DFT results

a-B₂O₃-ZnO-SiO₂-K₂O (molar ratio 41.2:30.9:22.1:5.9) | r2SCAN meta-GGA (remark: a learned potential made the glass) | low-frequency dielectric constant 5.882
a-Se₅₂As₃₅Ge₁₃ | r2SCAN meta-GGA (remark: a learned potential made the glass) | low-frequency dielectric constant 10.887
a-Si₀.₈La₀.₂O₁.₃₆N₀.₃₆ | r2SCAN meta-GGA (remark: a learned potential made the glass) | low-frequency dielectric constant 8.401
amorphous Hf82Al18 oxide | r2SCAN meta-GGA (remark: a learned potential made the glass) | low-frequency dielectric constant 17.522
a-Se₇₄Ge₁₈Sb₈ | r2SCAN meta-GGA (remark: a learned potential made the glass) | low-frequency dielectric constant 9.88
amorphous Ga29Ge26Te45 | r2SCAN meta-GGA (remark: a learned potential made the glass) | low-frequency dielectric constant 18.335
amorphous Nb49La38Ti13 oxide | r2SCAN meta-GGA (remark: a learned potential made the glass) | low-frequency dielectric constant 20.385
a-In₂O₃-SnO₂-ZnO-Al₂O₃ (molar ratio 35.5:34:24.1:6.4) | r2SCAN meta-GGA (remark: a learned potential made the glass) | low-frequency dielectric constant 15.105
a-SiO₂-Al₂O₃-P₂O₅ (molar ratio 57.1:21.4:21.4) | r2SCAN meta-GGA (remark: a learned potential made the glass) | low-frequency dielectric constant 4.48
a-Nb₂O₅-Al₂O₃ (molar ratio 68:32) | r2SCAN meta-GGA (remark: a learned potential made the glass) | low-frequency dielectric constant 16.241
amorphous Si25Te50S25 | r2SCAN meta-GGA (remark: a learned potential made the glass) | low-frequency dielectric constant 9.49
amorphous La80Si20 oxynitride with 32% N | r2SCAN meta-GGA (remark: a learned potential made the glass) | low-frequency dielectric constant 25.198
amorphous Zn55Ga28Zr17 oxide | r2SCAN meta-GGA (remark: a learned potential made the glass) | low-frequency dielectric constant 14.316
a-SiO₂-B₂O₃-Al₂O₃ (molar ratio 78.8:15.8:5.5) | r2SCAN meta-GGA (remark: a learned potential made the glass) | low-frequency dielectric constant 3.804
a-HfO₂-Nb₂O₅-Al₂O₃ (molar ratio 91.9:5.4:2.7) | r2SCAN meta-GGA (remark: a learned potential made the glass) | low-frequency dielectric constant 17.6
a-ZnO-SnO₂-Ga₂O₃ (molar ratio 58.6:30.9:10.5) | r2SCAN meta-GGA (remark: a learned potential made the glass) | low-frequency dielectric constant 13.016
a-SiO₂-Al₂O₃-B₂O₃ (molar ratio 59.2:26.8:14.1) | r2SCAN meta-GGA (remark: a learned potential made the glass) | low-frequency dielectric constant 5.072
a-In₂O₃-ZnO-SnO₂-WO₃ (molar ratio 32.5:29.1:22.5:15.9) | r2SCAN meta-GGA (remark: a learned potential made the glass) | low-frequency dielectric constant 16.188
amorphous As25Se70S5 | r2SCAN meta-GGA (remark: a learned potential made the glass) | low-frequency dielectric constant 10.070
amorphous Sn56Ga22Zn13In9 oxide | r2SCAN meta-GGA (remark: a learned potential made the glass) | low-frequency dielectric constant 14.351
a-HfO₂-Al₂O₃-Nb₂O₅-PbO (molar ratio 54.3:20.5:11.9:13.2) | r2SCAN meta-GGA (remark: a learned potential made the glass) | low-frequency dielectric constant 17.053
a-TiO₂-HfO₂ (27 mol% HfO₂, balance TiO₂) | r2SCAN meta-GGA (remark: a learned potential made the glass) | low-frequency dielectric constant 25.451
amorphous Sn58Zn27W15 oxide | r2SCAN meta-GGA (remark: a learned potential made the glass) | low-frequency dielectric constant 15.521
a-Se₈₀Si₁₅Ge₅ | r2SCAN meta-GGA (remark: a learned potential made the glass) | low-frequency dielectric constant 6.480
amorphous Al31Ti24B23Si22 oxide | r2SCAN meta-GGA (remark: a learned potential made the glass) | low-frequency dielectric constant 7.127
amorphous Zr49Y31Hf20 oxynitride with 11% N | r2SCAN meta-GGA (remark: a learned potential made the glass) | low-frequency dielectric constant 23.155
a-TiO₂-TeO₂ (35 mol% TiO₂, balance TeO₂) | r2SCAN meta-GGA (remark: a learned potential made the glass) | low-frequency dielectric constant 27.756
a-SiO₂-La₂O₃ (molar ratio 75:25) | r2SCAN meta-GGA (remark: a learned potential made the glass) | low-frequency dielectric constant 12.4
a-B₂O₃-SiO₂ (molar ratio 33.3:66.7) | r2SCAN meta-GGA (remark: a learned potential made the glass) | low-frequency dielectric constant 3.691
amorphous Ta64Ge36 oxide | r2SCAN meta-GGA (remark: a learned potential made the glass) | low-frequency dielectric constant 13.071
a-SiO₂-Y₂O₃-B₂O₃ (molar ratio 70.1:26:3.9) | r2SCAN meta-GGA (remark: a learned potential made the glass) | low-frequency dielectric constant 9.66
a-Si₀.₇₉B₀.₂₁O₁.₄₃N₀.₃₁ | r2SCAN meta-GGA (remark: a learned potential made the glass) | low-frequency dielectric constant 4.26